First-principles data

[DFT (r2SCAN)] GaSrGeH [P3m1], evaluated at temperature T = 300 K: single-grain lattice thermal conductivity κl (a axis, 100 nm grain) = 7.2 W/(m K), phonon thermal conductivity in the b direction inside one 100 nm grain = 7.2 W/(m K), c-axis κph within one 100 nm crystallite = 4.3 W/(m K)
[r²SCAN+rVV10] AgPdBaSb2 [P4/nmm]: calculated Eg (with SOC) = 0.00 eV
[rVV10] MoNbSe2Te2 [P3m1]: formation enthalpy = -0.46 eV per atom
[DFT (r2SCAN)] Mn2CrSi6 [C222]: formation enthalpy = -0.17 eV per atom